Computed values

## Sc-Ru-In compound Sc2Ru3In (Cmmm)
DFT (PBEsol) results
bulk resistivity at room temperature: 18.9 μΩ cm

## GeVO4 (Cmmm), at 300 K
r²SCAN+U results
phonon thermal conductivity in the a direction inside one 100 nm grain: 13 W/m·K
lattice thermal conductivity along the b axis within a single 100 nm grain: 17 W/m·K
lattice contribution to the thermal conductivity along c within one grain of size 100 nm: 23 W/m·K

## 2H delafossite AgAlO2(10-10)/tetragonal CdZnTe2(112) [zincblende (110)] interface
r²SCAN+rVV10 results
W_sep: 0.63 J m-2
d_min (film–substrate): 1.91 Å
interfacial dipole energy: -0.52 eV

## yttrium gallium antimonide (YGa2Sb) (P4/mmm)
r2SCAN meta-GGA results
EFG Vzz (Y): -2.21 ×10²¹ V/m²
(Vxx − Vyy)/Vzz at the Y site: 0.00
EFG Vzz (Ga): -7.01 ×10²¹ V/m²
(Vxx − Vyy)/Vzz at the Ga site: 0.94
unsigned quadrupole coupling constant (QCC) of Ga: 29.0 MHz
highest Ga NQR frequency: 16.5 MHz

## Zn3P2S8 (P-4n2), In(Zn) center, site 4h at 0 0.5 0.02, in the growth that favours it most
r²SCAN with HSE06 band edges results
remark: further charges may be stable
E_form (EF at midgap): 1.12 eV

## KAgCO3 (Ibca)
r2SCAN meta-GGA results
average self-force constant of K: 47 N/m
average self-force constant of Ag: 131 N/m
average self-force constant of C: 857 N/m
average self-force constant of O: 382 N/m

## a-La0.1818Hf0.1818O0.6364, N(i) center
HSE06 hybrid DFT results
remark: this method failed its lab check; a learned potential made the glass
σ of ε(+1/0) − E_VBM over sites: 0.30 eV
σ of ε(0/-1) − E_VBM over sites: 0.16 eV
σ of ε(-1/-2) − E_VBM over sites: 0.50 eV
σ of ε(-2/-3) − E_VBM over sites: 0.15 eV
σ of ε(+1/-1) − E_VBM over sites: 0.21 eV
σ of ε(-1/-3) − E_VBM over sites: 0.32 eV

## Ni-Fe compound NiFe (I4_1/amd), (001) face, 12.4 Å film
HSE12s results
highest spin magnetic moment among all atomic sites: 3.486 μB